Calculated properties

compound; symmetry; functional; result; observed
NiFe5O8; C2/m; r2SCAN+U; "density 5.23 g/cm3; energy relative to the most stable decomposition products 0 meV atom⁻¹"; -
Fe12Sn3Sb; P-6m2; r²SCAN; "density 8.38 g/cm3; energy relative to the most stable decomposition products 69 meV atom⁻¹; cohesive energy (E_coh) 4.20 eV per atom; D(EF) 0.61 per eV per atom"; -
ScPd2Ga; Fm-3m; PBE; "density 8.33 g/cm3; cohesive energy (E_coh) 4.40 eV per atom; D(EF) 0.51 per eV per atom"; -
zincblende AlP; F-43m; PBEsol; "density 2.350 g/cm3; mean distance to the closest neighbouring atom 2.369 Å; cell parameter a 5.471 Å; mean distance between the phosphorus site and the 4 closest atoms 2.369 Å"; density 2.4 g/cm³ (cubic, 300 K), a = 5.47 Å (300 K)